Within hybrid DFT (HSE06), SrMoSbO6 (P-31c, #163) is found to have a calculated bandgap of 1.91 eV.

Within DFT (r2SCAN), an intermetallic Pt6Ni2Al(100) slab (C2/m, #12) (film 8.1 angstroms in thickness) is found to have a workfunction of 4.77 eV.

antiferroelectric KCN was studied in DFT (r2SCAN), where its Froehlich coupling parameter of the electron polaron equals 6.89, its Fröhlich coupling constant α for holes equals 11.5 and its ⟨ħω_LO⟩ equals 28 meV.

Within hybrid DFT (HSE06), the cesium cerium nickel sulfide CsCeNiS3 (Cmcm, #63) is found to have a calculated minimum direct band gap of 1.58 eV.

Experiment gives AlN (hexagonal, P63mc) a thermal conductivity of 285 W/(m K). Experiment gives AlN (wurtzite, P63mc) a thermal conductivity of 2.85 W/(cm K) (300 K, highest measured value). Within Boltzmann equation in PET-MAD, on a structure that the potential relaxed and DFT didn't, cubic AlN (F-43m, #216) (temperature: 300, grain: 20) is found to have a wave-like tunneling fraction of κL at room temperature from the Boltzmann transport equation with a machine learning potential of 0.64 %, a four-phonon scattering fraction for heat-carrying phonons at room temperature (BTE, MLIP) of 2.3 %, a phonon mean-free-path at a normalised accumulated thermal conductivity of 0.5 at room temperature (Peierls–Boltzmann equation, ML interatomic potential) of 151.8 nm, a BTE-calculated a-axis lattice thermal conductivity κL at room temperature using a machine learning potential (MLP) of 289.42 W m-1 K-1, a κph,b (300 K, MLIP + BTE) of 289.42 W m-1 K-1 and a c-axis lattice thermal conductivity at room temperature from the Boltzmann transport equation with a machine-learned potential of 289.42 W m-1 K-1.

the cesium barium manganese oxide CsBaMnO4 (Pnma, #62) was studied in r²SCAN+U, where its occupation n_5p per Cs atom equals 5.9, its occupied Cs 5p band center relative to the valence band maximum equals -7.40 eV, its occupation n_5p per Ba atom equals 5.9, its occupied Ba 5p band center relative to the valence band maximum equals -11.58 eV, its occupation n_3d per Mn atom equals 4.8 and its occupied Mn 3d band center relative to the valence band maximum equals -4.29 eV.

intermetallic Ca3Pd2Al2 (Pbcm, #57) was studied in DFT (r2SCAN), where its ⟨q_Bader⟩(Ca) equals 1.34 e, its ⟨q_Bader⟩(Pd) equals -2.22 e and its ⟨q_Bader⟩(Al) equals 0.21 e.

the cesium rubidium indium phosphide CsRb2InP2 (Ibam, #72) was studied in r²SCAN+rVV10, where its hole effective mass along the a axis equals 2.0 mₑ, its hole eff. mass (c direction) equals 2.4 mₑ and its b-axis hole effective mass equals 4.9 mₑ.

Within DFT (r2SCAN), intermetallic Ti3WIr4 (I4/mmm, #139) is found to have a calculated bandgap of 0.00 eV.

intermetallic VZnGa (P4/nmm, #129) was studied in DFT (r2SCAN), where its average Bader volume of V equals 12.7 Å^3, its average Bader volume of Zn equals 14.8 Å^3 and its average Bader volume of Ga equals 16.5 Å^3.

Within r²SCAN with the coupling to phonons, intermetallic Ca2Pd3 (R-3m, #166) (spin-orbit: if heavy) is found to have a γ (r2SCAN, with SOC correction if any) of 7.14 mJ/(mol K²).

the zirconium gallium germanide Zr4GaGe (I422, #97) was studied in DFT (r2SCAN), where its magnitude of the Ga quadrupole coupling constant equals 40.7 MHz, its highest Ga NQR frequency equals 20.3 MHz, its EFG Vzz (Ge) equals 9.63 ×10²¹ V/m², its quadrupole asymmetry parameter for germanium equals 0.00, its magnitude of the Ge quadrupole coupling constant equals 45.6 MHz and its highest Ge NQR frequency equals 7.61 MHz.

A 2D sheet of As2OS2 (P1, #1) (1-layer slab) was studied in HSE06+D3, where its surface electron affinity equals 3.36 eV.

the iron fluoride FeF4 (I41/a, #88) was studied in r²SCAN+U, where its crystal density equals 3.49 g/cm3 and its signed distance to the hull of all other phases (positive above) equals 29 meV atom⁻¹.

Within r²SCAN+D4, Sb10Se3 (R-3m, #166) is found to have a net spin moment of 0.00 Bohr magnetons per atom.

Within DFT (r2SCAN), intermetallic Y4Ni3Ir (Pmm2, #25) is found to have a bulk modulus B of 88 GPa.